Computed values

| Crystal | Space group | Case | Functional | κ_L [W/mK] | κ_lat without phonon-isotope scattering [W/mK] | Lattice thermal conductivity at a crystallite size of 100 nm [W/mK] | Lattice thermal diffusivity [mm²/s] | Isochoric volumetric heat capacity [MJ/(m³ K)] | Heat-capacity-weighted phonon–phonon linewidth in per cent of frequency |
|---|---|---|---|---|---|---|---|---|---|
| Cs2La2PaSe6 | C2/m | at 300 K | r2SCAN+rVV10 | 1.4 | 1.4 | 1.1 | 1.3 | 1.07 | 1.8 |